Simulation summary

Compound, Space group, System, Method, Result
Sn₂CaO₅, Pbam, temperature: 300, "Boltzmann equation in PET-MAD, on a structure that the potential relaxed and DFT didn't", mean lattice thermal conductivity at 300 K by the Boltzmann equation in a learned potential 2.01 W/(m K)
MgGeTeO6, P42nm, "temperature: 300, grain: 20", "Boltzmann equation in PET-MAD, on a structure that the potential relaxed and DFT didn't", "mean lattice thermal conductivity at 300 K by the Boltzmann equation in a learned potential 22.99 W/(m K); lattice thermal conductivity in its best direction at 300 K by the Boltzmann equation in a learned potential 25.98 W/(m K); lattice thermal conductivity in its worst direction at 300 K by the Boltzmann equation in a learned potential 21.50 W/(m K); ratio of the best direction's lattice thermal conductivity to the worst's at 300 K by the Boltzmann equation in a learned potential 1.21; mean lattice thermal conductivity with one isotope of each element at 300 K by the Boltzmann equation in a learned potential 23.80 W/(m K); mean width of the phonons, as a share of their frequency, at 300 K by the Boltzmann equation in a learned potential 0.83 %"
copper bismuth oxide, P4/ncc, temperature: 300, "Boltzmann equation in PET-MAD, on a structure that the potential relaxed and DFT didn't", "mean lattice thermal conductivity at 300 K by the Boltzmann equation in a learned potential 3.48 W/(m K); lattice thermal conductivity in its best direction at 300 K by the Boltzmann equation in a learned potential 3.73 W/(m K); lattice thermal conductivity in its worst direction at 300 K by the Boltzmann equation in a learned potential 3.35 W/(m K); ratio of the best direction's lattice thermal conductivity to the worst's at 300 K by the Boltzmann equation in a learned potential 1.11; mean lattice thermal conductivity with one isotope of each element at 300 K by the Boltzmann equation in a learned potential 3.48 W/(m K); mean width of the phonons, as a share of their frequency, at 300 K by the Boltzmann equation in a learned potential 3.20 %"